Compound & Space group & Theory & Result \\
\hline
Mn5Ir3Pd4 & P4/mmm & DFT-r2SCAN & unit-cell volume 171.2 Å³; number of formula units Z 1 \\
Sr2CuAl7 & P4mm & DFT-r2SCAN & cell volume (10 atoms) 210.7 Å³ \\
Hf3Co2Li3 & P-62m, no. 189 & MACE-MPA-0 (machine-learned potential) & cell volume V 135.7 Å³; number of formula units Z 1 \\
GeSbTe2Cl & R3m, no. 160 & r2SCAN+rVV10 & cell volume V (hexagonal axes, 15 atoms) 450.6 Å³; volume per atom 30.04 Å³ \\
ZrNi2Si2 & I4/mmm & DFT-r2SCAN & cell volume 135.6 Å³; number of atoms in the cell 10 \\
CaCuSb & P63/mmc & DFT-r2SCAN & unit cell volume (6 atoms) 140.2 Å³ \\
Sr2Fe3As2O2 & I4/mmm, no. 139 & DFT-r2SCAN & unit-cell volume 305.1 Å³; number of formula units Z 2; volume per atom 16.95 Å³ \\
ZrNiCuAl & P-6m2, no. 187 & DFT-HSE06 & cell volume 119.4 Å³; number of formula units Z 2 \\
ordered Mg0.75Hg0.25Se0.5Te0.5 & R3m, no. 160 & DFT-r2SCAN & unit-cell volume (hexagonal axes, 24 atoms) 728.6 Å³ \\
SrLaAlO4 & I4mm & DFT-r2SCAN & unit-cell volume (Z = 2) 177.2 Å³ \\
EuYON & P4/mmm, no. 123 & DFT-r2SCAN & volume of the unit cell 183.5 Å³; number of atoms in the cell 12; volume per atom 15.29 Å³ \\
Fe3Ni18Al2B6 & R-3m & DFT-r2SCAN & unit cell volume (hexagonal axes) 849.1 Å³; number of atoms in the cell 87; volume per atom 9.760 Å³ \\
Ce2Pt2In & P4/mbm, no. 127 & DFT-PBEsol & cell volume V (10 atoms) 222.1 Å³; volume per atom 22.21 Å³ \\
FeAsP & P2/m, no. 10 & DFT-r2SCAN & volume of the unit cell 82.80 Å³; number of atoms in the cell 6 \\
InGa2Sb3 & I-4m2 & PET-OMAD-S (machine-learned potential) & cell volume (12 atoms) 365.7 Å³; volume per atom 30.47 Å³ \\
Hf2TaRu & P4/mmm & r2SCAN+SOC & unit cell volume (Z = 1) 73.53 Å³ \\